Task: estimate the CHGNet 0.3.0 (machine-learned potential) result for FeCo2Sb [I4/mmm] ((001) plane strained biaxially by -0.5%) (remark: without LO-TO splitting).
Answer: highest zone-center phonon 162 cm-1

Task: estimate the r2SCAN with spin–orbit coupling result for FeCo4 [I4/m].
Answer: orbital moments (spins along c, Co) 0.066 μB and orbital moments (spins along a, Co) 0.065 μB

Q: What does r²SCAN give for YMn2GeSi [I4mm]?
A: The nearest neighbours (Ge–Si) is 2.45 Å, the nearest neighbours (Mn–Si) is 2.45 Å and the nearest neighbours (Y–Si) is 3.11 Å.

Task: estimate the r2SCAN with spin–orbit coupling result for gamma-germanium monoselenide (remark: The undoped crystal's own electrons and holes change the coefficient by 10 μV/K or more up to 10¹⁹ per cm³ at 300 K, up to 10²⁰ at 600 K and up to 10²⁰ at 900 K, and the second set's often at heavier doping and lower temperature too. Those values, of which some even have their sign reversed, hang on the gap, and on giving electrons and holes the same relaxation time. r2SCAN usually makes a gap too narrow. HSE06 gives these bands a gap of 0.21 eV).
Answer: undoped Seebeck coefficient with scattering by density of states (600 K) 57 μV/K and undoped Seebeck coefficient with scattering by density of states (900 K) 63 μV/K

Task: estimate the r2SCAN+rVV10 result for MnMo6Te6 [C2/m].
Answer: electrons per atom (filled shells, Mn 3d) 5.4, band centre from the Fermi level (filled shells, Mn 3d) -3.96 eV, electrons per atom (filled shells, Mo 4d) 5.2, band centre from the Fermi level (filled shells, Mo 4d) -2.88 eV, electrons per atom (filled shells, Te 5s) 1.8 and band centre from the Fermi level (filled shells, Te 5s) -11.77 eV

Task: estimate the r2SCAN+rVV10 shifted to the HSE06 gap result for NiN2Se2 [C2/m].
Answer: refractive index at long wavelengths 3.68, electronic permittivity 13.5, refractive index at 589 nm 2.46, birefringence at long wavelengths 1.580, birefringence at 589 nm 0.622 and onset of direct absorption at 1 per μm 1.16 eV

Q: What does PET-OMat-S (machine-learned potential) give for PtAg3 [P4/mmm]?
A: The formation energy is 0.0 eV/atom.

Q: What does r2SCAN+rVV10 give for C17H18N4S [P-1]?
A: The electron effective mass is 2.60 m_e.

Q: What does HSE06 give for the (001) surface of RuSbTe [P21] (ending in Sb over Te, from the bulk band edges)?
A: The surface electron affinity is 3.9 eV.

Task: estimate the r2SCAN+rVV10 with HSE06 band edges result for S_i in ordered CdSe0.5S0.5 [P-4m2] (in the growth regime where the defect forms most readily).
Answer: formation energy with Fermi level at valence band top (charge +2) 0.99 eV, formation energy with Fermi level at valence band top (charge +1) 0.96 eV, formation energy with Fermi level at valence band top (charge 0) 1.44 eV, formation energy with Fermi level at valence band top (charge -1) 4.11 eV and formation energy with Fermi level at valence band top (charge -2) 5.93 eV

Task: estimate the r2SCAN, against HSE06's band edges result for Rh_V in tetragonal lanthanum vanadate [I41/amd].
Answer: defect's donor level, below the conduction-band bottom 2.81 eV, defect's acceptor level, above the valence-band top 2.95 eV, defect's deepest level, from the nearer band edge 1.77 eV, peak of the defect's emission 2.03 eV and defect's classical barrier to capture 1.31 eV

Q: What does BLYP give for Ga4BSb5 [Imm2]?
A: The calculated band gap is 0.0 eV.